Computed values

Compound & Space group & Method & Result \\
\hline
PdAuAgIn$_2$ & P3m1 & MACE-MPA-0 (machine-learned potential) & unit-cell volume (5 atoms) 105.5 Å³ \\
PbCu16Cd8Si7Te8S24 & Cm & r2SCANh & volume of the conventional unit cell 2747 Å³; number of formula units Z 2 \\
Li4Ba3Si8 & C2/m & r2SCAN+rVV10 & volume of the unit cell (30 atoms) 640.8 Å³; volume per atom 21.36 Å³ \\
TiNbO$_4$ & P$\bar{4}$m2 & MACE-MPA-0 (machine-learned potential) & unit cell volume 64.53 Å³; number of atoms in the cell 6; volume per atom 10.76 Å³ \\
Co$_2$GaAl & P4/mmm & r2SCAN & unit-cell volume 45.44 Å³; number of formula units Z 1; volume per atom 11.36 Å³ \\
ScAlTe$_3$ & Ama2 & r2SCAN+rVV10 & cell volume 667.8 Å³; number of formula units Z 4; volume per atom 33.39 Å³ \\
Sr3N2 & P-3m1 & SOGGA & unit cell volume (5 atoms) 121.2 Å³ \\
Mg2HgZn5Te8 & P3m1 & PBEsol & conventional cell volume 479.9 Å³; number of formula units Z 1; volume per atom 29.99 Å³ \\
SnGeSi$_2$O$_8$ & Pmmm & revPBE+D3(BJ) & conventional cell volume 112.8 Å³; number of formula units Z 1 \\
wurtzite GaP & P6$_3$mc & PBE & unit-cell volume 83.52 Å³; number of atoms in the cell 4 \\
BaNi$_2$(AsO$_4$)$_2$ & R$\bar{3}$ & r2SCAN+U & volume of the unit cell (hexagonal axes) 504.7 Å³; number of formula units Z 3 \\
TaMoN & P4/nmm & r2SCAN & conventional cell volume 74.00 Å³; number of atoms in the cell 6; volume per atom 12.33 Å³ \\
TiHfZrNbO$_8$ & Pmmm & PBEsol & unit cell volume (12 atoms) 142.2 Å³; volume per atom 11.85 Å³ \\
LaB$_{12}$Si & P4/mmm & MACE-MPA-0 (machine-learned potential) & conventional cell volume (14 atoms) 144.0 Å³ \\
RbZnPS$_4$ & I$\bar{4}$ & r2SCAN+rVV10 & unit cell volume 355.5 Å³; number of formula units Z 2 \\
LiAlSiI8 & P213 & r2SCAN & unit-cell volume 1944 Å³; number of formula units Z 4 \\
LaZrO2 & P3 & r2SCAN & unit-cell volume (48 atoms) 809.3 Å³; volume per atom 16.86 Å³ \\
Cs2GeSnCl6 & P4/mmm & PBE & unit cell volume 335.7 Å³; number of formula units Z 1 \\
AgSn$_4$ & I4/mmm & vdW-DF3-opt1 & unit cell volume 250.4 Å³; number of formula units Z 2; volume per atom 25.04 Å³ \\
LuBiO$_4$ & I4$_1$/a & r2SCAN+D3(BJ) & unit cell volume 301.9 Å³; number of atoms in the cell 24 \\
CuV$_2$O$_6$ & P2$_1$/c & r2SCAN+U & cell volume 226.3 Å³; number of formula units Z 2 \\
InAs & Cmc2$_1$ & r2SCANh & volume of the conventional unit cell 226.0 Å³; number of formula units Z 4 \\
Cd$_3$ZnSe$_4$ & P$\bar{4}$3m & r2SCAN & cell volume V 217.9 Å³; number of atoms in the cell 8 \\
Y3BiTe6 & Pm & PBE & volume of the conventional unit cell 366.5 Å³; number of atoms in the cell 10; volume per atom 36.65 Å³ \\
ScOI & R$\bar{3}$m & optB86b-vdW & cell volume (hexagonal axes) 365.0 Å³; number of formula units Z 6 \\
C$_2$H$_6$AlF$_4$N$_5$ & Fdd2 & r2SCAN+rVV10 & cell volume 2635 Å³; number of atoms in the cell 288 \\
KSrMn$_3$As$_3$ & P4/nmm & r2SCAN & cell volume V 365.8 Å³; number of atoms in the cell 16 \\
Ba$_2$HfOS$_3$ & Immm & MACE-MPA-0 (machine-learned potential) & unit cell volume 341.5 Å³; number of formula units Z 2; volume per atom 24.40 Å³ \\
In$_3$GaP$_2$Sb$_2$ & Amm2 & GAM & cell volume V 487.2 Å³; number of atoms in the cell 16; volume per atom 30.45 Å³ \\
Cd$_2$Sn$_3$O$_8$ & C2/m & r2SCAN+D3(BJ) & unit cell volume 349.0 Å³; number of formula units Z 2 \\
TaSbO$_5$ & I4mm & MACE-MPA-0 (machine-learned potential) & cell volume 265.6 Å³; number of formula units Z 2 \\
Na$_2$AgAuO$_2$ & Fmmm & HSEsol & cell volume V 802.6 Å³; number of atoms in the cell 48; volume per atom 16.72 Å³ \\